DFT results

Task: estimate the HSE12s result for Cu2NbAs2 in P-3m1, no. 164.
Answer: lowest optical phonon at the zone centre (negative if imaginary) 105.7 cm⁻¹

Q: What does PET-OMAD-S (machine-learned potential) give for Rb4HCl2Br in P2/m, no. 10 (uniaxial ε_[100] = +1%, ε⊥ = 0)?
A: The lowest optical phonon at the zone centre (negative if imaginary) is 34.88 cm⁻¹.

Task: estimate the PET-MAD-S 1.6 (machine-learned potential) result for La2PdCuAl4 in Amm2, no. 38.
Answer: lowest optical phonon at the zone centre (negative if imaginary) 79.00 cm⁻¹

Task: estimate the HSE06 result for SrMgPd2 in R-3m, no. 166.
Answer: lowest optical phonon at the zone centre (negative if imaginary) 80.78 cm⁻¹

Q: What does r2SCAN give for Mg3ZnSe4 in P-43m, no. 215?
A: The lowest optical phonon at the zone centre (negative if imaginary) is 79.10 cm⁻¹, the mean electronic relative permittivity is 4.702, the long-wavelength refractive index (mean over directions) is 2.168 and the birefringence (extraordinary less ordinary index) is 0.000.

Q: What does r2SCAN give for Sr2RuGaO6 in Fm-3m, no. 225 (remark: not the ground state)?
A: The lowest optical phonon at the zone centre (negative if imaginary) is -113.6 cm⁻¹.

Q: What does PBEsol give for InGaF6 in R-3, no. 148?
A: The lowest optical phonon at the zone centre (negative if imaginary) is 126.4 cm⁻¹, the mean electronic relative permittivity is 2.361, the long-wavelength refractive index (mean over directions) is 1.536 and the birefringence (extraordinary less ordinary index) is 0.013.

Q: What does PET-MAD-S 1.6+D3(BJ) (machine-learned potential) give for H in P6_3/mmc, no. 194 (remark: doubtful: it relaxed to a cell whose proportions differ from the given one's by over 8%)?
A: The lowest optical phonon at the zone centre (negative if imaginary) is -295.9 cm⁻¹.

Task: estimate the MACE-MPA-0 (machine-learned potential) result for Mg2BeSe3 in Cc, no. 9 (with the lattice vectors of Mg2BeS3).
Answer: lowest optical phonon at the zone centre (negative if imaginary) 44.31 cm⁻¹

Task: estimate the HSE06 result for V2Ir3 in I4/mmm, no. 139.
Answer: lowest optical phonon at the zone centre (negative if imaginary) 69.47 cm⁻¹

Task: estimate the r2SCAN+D3(BJ) result for In2Ga6Se7S in P3m1, no. 156 ((0001)-plane biaxial strain: -0.5%).
Answer: lowest optical phonon at the zone centre (negative if imaginary) 11.37 cm⁻¹

Task: estimate the vdW-DF3-opt2 result for MgGa2Se4 in R-3m, no. 166.
Answer: lowest optical phonon at the zone centre (negative if imaginary) 35.04 cm⁻¹